Computed values

[r2SCAN+rVV10] PbAuInO5 (#90): net magnetic moment = 0.00 μB per formula unit
[r2SCAN] Zr6C5As2 (#166): net magnetic moment = 0.00 μB per formula unit
[r2SCAN+D3(BJ)] VPtSSe3 (#8) (remark: another spin order may be lower): net magnetic moment = 1.00 μB per formula unit
[r2SCAN] Mn2FeNiAl4 (#12): net moment per formula unit = 0.00 μB
[r2SCAN] Sc2FeIr5B2 (P4/mbm): total magnetic moment = 4.57 μB/formula unit
[r2SCAN+U] ZnCoFe4O8 (#216): magnetic moment = 17.00 μB/formula unit
[PBEsol+SOC] copper niobate (CuNb2O6) (#2) (remark: not the ground state): total spin moment = 1.00 μB per formula unit
[PBE+U] natalyite (NaVSi2O6) (remark: in its own antiferromagnetic order): magnetic moment = 0.00 μB/formula unit
[LAK] iron monoaluminide (FeAl) (#221) (remark: in its own antiferromagnetic order): magnetic moment = 0.00 μB per formula unit
[r2SCAN] FeBe4Ga (#216): total spin moment = 0.00 μB/formula unit
[PBEsol+U] NiGaF6 (#148) (remark: other calculations of this phase find no net moment): net magnetic moment = 3.00 μB per formula unit
[HSE06] AcCuF6 (#12): M_tot per f.u. = 0.00 μ_B